Simulation summary

With r2SCAN+rVV10, we obtain for the Pd(100)/1L ZrS$_{3}$ junction (remark: the sheet didn't stay whole) an unrelaxed separation energy per unit area of 2.33 J m-2, a monolayer–substrate separation of 1.95 angstrom, a contact work function of 5.17 eV and a change in vacuum level upon adsorption of the 2D material of -0.0144 eV.
With r2SCAN+rVV10, we obtain for the In(001)/1L HfS$_{2}$ junction an unrelaxed separation energy per unit area of 0.474 J m-2, a monolayer–substrate separation of 2.997 angstrom, a contact work function of 4.060 eV and a change in vacuum level upon adsorption of the 2D material of 1.027 eV.
Calculations on the Rh(111)/1L GaS junction with r2SCAN+rVV10 yield an unrelaxed separation energy per unit area of 1.234 J m-2, a monolayer–substrate separation of 2.188 angstrom, a contact work function of 5.216 eV and a change in vacuum level upon adsorption of the 2D material of -0.685 eV.
Calculations on the MoSi$_{2}$(110)/1L HfSe$_{2}$ junction with r2SCAN+rVV10 yield an unrelaxed separation energy per unit area of 0.722 J m-2, a monolayer–substrate separation of 2.86 angstrom, a contact work function of 4.14 eV and a change in vacuum level upon adsorption of the 2D material of 0.706 eV.
Calculations on the Rh(100)/1L PbI$_{2}$ junction with r2SCAN+rVV10 (remark: the sheet didn't stay whole) yield an unrelaxed separation energy per unit area of 1.99 J m-2, a monolayer–substrate separation of 2.35 angstrom, a contact work function of 5.20 eV and a change in vacuum level upon adsorption of the 2D material of 0.0261 eV.
Calculations on the CoSi$_{2}$(111)/1L WSi$_{2}$N$_{4}$ junction with r2SCAN+rVV10 yield an unrelaxed separation energy per unit area of 0.328 J m-2, a monolayer–substrate separation of 3.349 angstrom, a contact work function of 5.131 eV and a change in vacuum level upon adsorption of the 2D material of -0.391 eV.
Calculations on monolayer SnS2 on V(100) with r2SCAN+rVV10 (remark: the sheet didn't stay whole) yield an unrelaxed separation energy per unit area of 9.125 J m-2, a monolayer–substrate separation of 1.12 angstrom, a contact work function of 3.879 eV and a change in vacuum level upon adsorption of the 2D material of 1.878 eV.
With r2SCAN+rVV10, we obtain for the TiS$_{2}$/1L Bi$_{2}$Te$_{3}$ junction an unrelaxed separation energy per unit area of 0.264 J m-2, a monolayer–substrate separation of 3.32 angstrom, a contact work function of 5.93 eV and a change in vacuum level upon adsorption of the 2D material of -0.482 eV.
With r2SCAN+rVV10, we obtain for the Pd(110)/1L MoTe$_{2}$ junction an unrelaxed separation energy per unit area of 1.70 J m-2, a monolayer–substrate separation of 2.22 angstrom and a contact work function of 4.80 eV.
Calculations on monolayer HfSe2 on IrTe2 with r2SCAN+rVV10 yield an unrelaxed separation energy per unit area of 0.281 J m-2, a monolayer–substrate separation of 3.40 angstrom, a contact work function of 5.119 eV and a change in vacuum level upon adsorption of the 2D material of -0.049 eV.
With r2SCAN+rVV10, we obtain for the MoSi$_{2}$(110)/1L SnSe$_{2}$ junction (remark: the sheet didn't stay whole) an unrelaxed separation energy per unit area of 3.971 J m-2, a monolayer–substrate separation of 2.116 angstrom, a contact work function of 4.201 eV and a change in vacuum level upon adsorption of the 2D material of 1.470 eV.